Simulation summary

2H-YCuO2 in P63/mmc by r2SCAN => hole polaron level above the VBM 0.70 eV, self-trapping energy for holes 0.19 eV